Computed values

hexagonal ordered TiSb₀.₅P₀.₅ (P6₃/mmc); the bands' velocities (r2SCAN, with PBEsol's spin-orbit correction); plasma energy ħω_p calculated with r2SCAN, including any SOC shift 2.16 eV